First-principles data

Crystal; Space group; Method; Result
KPO3 (potassium metaphosphate); R3m, #160; SevenNet-0 (machine-learned potential); cell volume V (hexagonal axes, Z = 3) 279.4 Å³
Ba2TiSnO6; Fm-3m; rigid-ion Morse (force field); "cell volume V 536.0 Å³; number of formula units Z 4"
CaCAs2; R-3m; GGA-PBEsol; "cell volume V (hexagonal axes) 352.4 Å³; number of formula units Z 3"
Cu2ZrCl6; Cm; r2SCAN+rVV10; cell volume V (Z = 2) 412.2 Å³
Mo2PtAg; Pmm2, #25; EAM (force field); "cell volume V 66.71 Å³; number of formula units Z 1; volume per atom 16.68 Å³"
Ba2ZrTiS6; Pc; r²SCAN; "cell volume V 476.2 Å³; number of formula units Z 2; volume per atom 23.81 Å³"
SnSi4C2Ge3; Imm2, #44; HISS; "cell volume V 339.6 Å³; number of formula units Z 2"
ZrNi2Sn; P6_3/mmc, #194; SCAN; "cell volume V 125.4 Å³; number of formula units Z 2"
Be6Te5O; P31m, #157; LDA; "cell volume V 219.0 Å³; number of atoms in the cell 12"
KCu2Te2; P63/mmc; r²SCAN; cell volume V (Z = 2) 263.7 Å³
HfMoN2; P-6m2, #187; GGA-PBEsol; "cell volume V (Z = 1) 42.85 Å³; volume per atom 10.71 Å³"
Pt5Ag3; R-3m; MACE-MPA-0 (machine-learned potential); "cell volume V (hexagonal axes, Z = 3) 387.2 Å³; volume per atom 16.13 Å³"